DFT results

Within r2SCAN+rVV10, the (010) surface of Zn(OH)2 (P212121) is found to have a surface formation energy of 0.8 J m-2. The (01-11) surface plane of LiSrPd2As2 (P-3m1) was studied in r2SCAN, where its surface formation energy equals 0.7 J m-2.